[r²SCAN+U+rVV10] KVBr3 in P63/mmc: volume = 28.9 Å³/atom
[HISS+SOC] Mg4PdBi, (001) film, about 10 Å thick (on the ordered crystal's own axes), with In for the outermost Mg: calculated band gap = 0.00 eV
[r2SCAN meta-GGA] La3YO6(111) in Ia-3, outermost layer 3 O, subsurface 3 O and 3 O, from the bulk band edges: surface ionization energy = 5.26 eV
[r²SCAN+rVV10] Cs6AmS4 in P63mc: nearest neighbours (Am–S) = 2.76 Å, nearest neighbours (Cs–S) = 3.43 Å
[r2SCAN meta-GGA] Zr5AgIn4 in P4/mmm: states at the Fermi level = 0.57 per eV per atom
[r2SCAN meta-GGA] Hf4PtPd in P4/mmm, -2.4% strain applied along the [001] axis: lattice constant a = 3.316 Å, lattice constant c = 10.43 Å, density = 14.70 g/cm³, mean distance to the nearest neighbour = 2.865 Å, shortest distance from Pd to its first shell of neighbours = 2.872 Å, longest distance from Pd to its first shell of neighbours = 2.872 Å
[r²SCAN on a learned potential's paths] La5Nb2O12 in C2/m, La migration by the vacancy mechanism, charge: 3, path: the easiest: migration barrier = 2.54 eV
[r²SCAN+rVV10] tetragonal YPO4(100) grown on tetragonal Ba2ZrO4(110), fit 2: work of separation = 1.45 J/m², shortest distance across = 2.09 Å, interface dipole = 0.528 eV